Within r2SCAN+rVV10, Hf2VN4 in C2/m is found to have a unit cell volume of 699.4 Å³, a number of atoms in the cell of 56 and a volume per atom of 12.49 Å³.